formula & symmetry & theory & conventional cell volume (Z = 1) [Å³] & volume per atom [Å³] \\
\hline
TaCu2Si2 & P-3m1 & r²SCAN & 74.65 & 14.93 \\